DFT results

Task: estimate the r2SCAN meta-GGA result for Ba2Cu3P4 (space group #72).
Answer: bulk elastic modulus 74 GPa